First-principles data

- MgNbRhIr (#216): DFT-r2SCAN E$_{hull}$ 41 meV per atom, cohesive energy E$_{c}$ 5.74 eV per atom, Fermi-level density of states 0.81 per eV per atom, bare electronic specific heat coefficient γ 7.64 mJ/(mol K²), density ρ 11.1 g cm⁻³, formation energy E$_{f}$ calculated with spin–orbit coupling (SOC) -0.555 eV per atom
- PbAg2Se2 (P-3m1): DFT-PBEsol entropy S at T = 298.15 K 251.95 J/(mol K)
- a-Ge$_{0.5}$Te$_{0.17}$Se$_{0.24}$S$_{0.09}$: r2SCAN+rVV10 (remark: a learned potential made the glass) vibrational entropy at 300 K 4.86 k_B per atom, phonon zero-point energy 26.5 meV per atom
- TaRuP (#189): DFT-r2SCAN E$_{hull}$ 92 meV per atom, cohesive energy E$_{c}$ 6.63 eV per atom, Fermi-level density of states 0.69 per eV per atom, bare electronic specific heat coefficient γ 4.86 mJ/(mol K²), density ρ 12.33 g cm⁻³, formation energy E$_{f}$ calculated with spin–orbit coupling (SOC) -0.750 eV per atom